First-principles data

| compound | symmetry | method | result |
|---|---|---|---|
| Lu2Si2O7 | P-31m | r²SCAN0 | cell volume (11 atoms) 160.6 Å³; volume per atom 14.60 Å³ |
| CaSn2S3 | I4/mmm | PET-OMAD-S (machine-learned potential) | cell volume (12 atoms) 280.7 Å³ |
| InScN2 | C2/m | MACE-MPA-0 (machine-learned potential) | cell volume 195.3 Å³; number of formula units Z 4; volume per atom 12.21 Å³ |
| Al3PSb2 | I-4m2 | vdW-DF-C09 | cell volume (12 atoms) 317.4 Å³ |
| ZrN | P63/mmc | DFT (LDA) | cell volume 46.19 Å³; number of formula units Z 2 |
| Cr7MnN16 | P-6m2 | DFT-r2SCAN | cell volume (Z = 1) 187.9 Å³ |
| KCs4F5 | C2/m | SevenNet-l3i5 (machine-learned potential) | cell volume 539.2 Å³; number of formula units Z 2 |
| Al3Ga2As5 | I-4m2 | DFT-PBEsol | cell volume 455.6 Å³; number of formula units Z 2 |